{"formula": "tetragonal Rb2MoOBr5", "sg": "I4mm", "xc": "HSE06", "remark": "other calculations of this phase find no net moment", "magnetic moment [μB/formula unit]": 1.00}
{"formula": "cubic Ca3HfAu4InBi3", "sg": "P-43m", "xc": "r²SCAN", "magnetic moment [μB/formula unit]": 0.00}